DFT results

vdW-DF3-opt1 predicts that TlCdFI2 (P2_1/m, #11) has a cell volume of 306.3 Å³, a number of formula units Z of 2 and a volume per atom of 30.63 Å³.